Calculated properties

PBEsol+D3(BJ) predicts that tetragonal Ga5P4Sb [I-4m2] has a conventional cell volume of 428.5 Å³ and a number of formula units Z of 2. PBEsol predicts that tetragonal sodium bismuth sulfide (NaBiS2) [I41/amd] has a unit cell volume (Z = 4) of 366.9 Å³. HISS+SOC gives tetragonal SrCaSb [I4/mmm] a volume of the unit cell (12 atoms) of 415.5 Å³. r2SCAN+rVV10 predicts that tetragonal Nb2GeAs3 [P-4m2] has a unit cell volume of 103.3 Å³, a number of formula units Z of 1 and a volume per atom of 17.22 Å³.